We ran DFT (r2SCAN) on SrYF5 (C2/c) and found that its total magnetic moment per atom is 0.00 μB per atom.
We ran TM on GaMoSb (I4mm) and found that its volume per atom is 16.9 Å3/atom.